Simulation summary

Compound  Theory  Remark  Static relative permittivity of the film normal to the interface
tungsten(110) [Im$\bar{3}$m] with a zirconium silicate (110) [I4$_{1}$/amd] overlayer  r2SCAN+rVV10  this method missed its lab check  12.4
titanium(10$\bar{1}$1) [P6$_{3}$/mmc] with a ScAl$_{3}$N$_{4}$(010) [Cm] overlayer, which rearranged  r2SCAN+rVV10  this method missed its lab check  9.16
Fm-3m SrF2(110) on monolayer MoSe2  r2SCAN+rVV10  this method missed its lab check  6.40
single-layer tungsten disulfide with an yttrium oxyfluoride (0001) [R$\bar{3}$m] overlayer  r2SCAN+rVV10  this method missed its lab check  11.3
P-3m1 Ca(OH)2(0001) on Fm-3m Pt(111), which rearranged  r2SCAN+rVV10  this method missed its lab check  4.30